First-principles data

When K2SnO2 (space group P-1) is calculated with HSE06 with spin-orbit coupling, on the junction's k-mesh, the theoretical bandgap of the junction crystal including SOC is 2.22 eV.